Calculated properties

YCuGe (space group P63mc) was studied in HSE06 hybrid DFT, where its cell volume (Z = 2) equals 114.5 Å³. tetragonal FeCo7 (space group P4/mmm, tetragonal) was studied in EAM (force field), where its cell volume (8 atoms) equals 89.69 Å³. tetragonal Ni5Zn3GaAs (space group P4mm, tetragonal) was studied in r2SCAN+rVV10, where its cell volume (Z = 1) equals 123.5 Å³. cubic SrCaPtZn (space group F-43m, cubic) was studied in LAK, where its cell volume equals 408.3 Å³ and its number of atoms in the cell equals 16. trigonal BaSi2 was studied in PET-OMAD-S (machine-learned potential), where its cell volume equals 73.73 Å³, its number of atoms in the cell equals 3 and its volume per atom equals 24.58 Å³. Within r2SCAN meta-GGA, monoclinic Nb2Te2Se (space group C2/m, monoclinic) is found to have a cell volume (20 atoms) of 472.8 Å³. Within AM05, W2MoCr (space group Fm-3m) is found to have a cell volume of 232.3 Å³, a number of atoms in the cell of 16 and a volume per atom of 14.52 Å³. orthorhombic Ga4AlN4Sb (space group Imm2, orthorhombic) was studied in r2SCAN-L, where its cell volume (20 atoms) equals 272.9 Å³ and its volume per atom equals 13.65 Å³. Within r2SCAN+rVV10, AgSbBr4 (space group C2/c) is found to have a cell volume (24 atoms) of 724.6 Å³ and a volume per atom of 30.19 Å³. Within DFT (PBEsol), CrMn2AuN (space group P4/mmm) is found to have a cell volume of 59.24 Å³ and a number of formula units Z of 1. Within r2SCAN+rVV10, rhombohedral Ca4NH5 (space group R-3m, rhombohedral) is found to have a cell volume (hexagonal axes) of 392.1 Å³, a number of formula units Z of 3 and a volume per atom of 13.07 Å³. Within DFT-LDA, demicheleite-(I) (BiSI) is found to have a cell volume (12 atoms) of 342.8 Å³. Ba12Mn23BeP24 (space group I222) was studied in r2SCANh, where its cell volume (120 atoms) equals 2616 Å³. Within DFT-LDA, tetragonal CeFeRuP2 (space group I-4m2, tetragonal) is found to have a cell volume (Z = 2) of 145.8 Å³. Within r2SCAN meta-GGA, trigonal MgHg2Zn3Se6 (space group P3m1, trigonal) is found to have a cell volume (Z = 1) of 306.0 Å³. Within r2SCAN meta-GGA, monoclinic KNiO2 (space group C2/m, monoclinic) is found to have a cell volume of 275.0 Å³, a number of atoms in the cell of 16 and a volume per atom of 17.19 Å³. tetragonal ScCuRhSi2 (space group I-4m2, tetragonal) was studied in r2SCAN-L, where its cell volume (Z = 2) equals 150.5 Å³ and its volume per atom equals 15.05 Å³. Within GFN1-xTB (tight binding), zinc-blende GeC is found to have a cell volume of 99.36 Å³ and a number of atoms in the cell of 8. cubic K2RuZnC6N6 (space group Fm-3m, cubic) was studied in HSE06 hybrid DFT, where its cell volume equals 1194 Å³, its number of atoms in the cell equals 64 and its volume per atom equals 18.65 Å³. rhombohedral La4Te3 (space group R-3m, rhombohedral) was studied in DFT-LDA, where its cell volume (hexagonal axes, 21 atoms) equals 715.3 Å³ and its volume per atom equals 34.06 Å³. Within r2SCAN meta-GGA, tetragonal Bi2O2Te (space group I4/mmm, tetragonal) is found to have a cell volume (10 atoms) of 203.5 Å³. Mg6Ag2Zn (space group P-3m1) was studied in r2SCAN meta-GGA, where its cell volume equals 171.9 Å³, its number of atoms in the cell equals 9 and its volume per atom equals 19.10 Å³. Within r2SCAN meta-GGA, monoclinic MgWO4·H2O (space group C2/c, monoclinic) is found to have a cell volume of 433.8 Å³ and a number of atoms in the cell of 36. monoclinic Sn3GeSi2N8 (space group Pm, monoclinic) was studied in MACE-MPA-0 (machine-learned potential), where its cell volume equals 193.5 Å³ and its number of formula units Z equals 1. hexagonal LiRe3N6 (space group P6_3/mcm, hexagonal) was studied in r2SCAN meta-GGA, where its cell volume equals 222.4 Å³, its number of formula units Z equals 2 and its volume per atom equals 11.12 Å³. rhombohedral perovskite BiAlO3 was studied in DFT (PBE), where its cell volume (hexagonal axes) equals 343.5 Å³ and its number of formula units Z equals 6. Within DFT-LDA, orthorhombic Pb3HfTi2O9 (space group Cmmm, orthorhombic) is found to have a cell volume of 372.0 Å³, a number of atoms in the cell of 30 and a volume per atom of 12.40 Å³. LiCuHgPbTe4 (space group I-4) was studied in SOGGA, where its cell volume equals 497.1 Å³ and its number of atoms in the cell equals 16. MgSiAsP (space group I212121) was studied in r2SCAN+rVV10, where its cell volume (Z = 4) equals 349.8 Å³ and its volume per atom equals 21.86 Å³. Within HSE06 hybrid DFT, tetragonal MoNi3Al2 (space group P4/mmm, tetragonal) is found to have a cell volume (6 atoms) of 72.10 Å³. Within DFT (PBEsol), hexagonal AgCu6In (space group P-6m2, hexagonal) is found to have a cell volume of 105.5 Å³ and a number of atoms in the cell of 8. tetragonal Pt5CdP (space group P4/mmm, tetragonal) was studied in DFT (PBE), where its cell volume (7 atoms) equals 112.6 Å³.